Computed values

With DFT-LDA, we obtain for MoWB (P3m1) a density of states within about 0.2 eV of the Fermi level of 0.401 states/eV per atom and a mean Fermi velocity of 5.781 10⁵ m/s.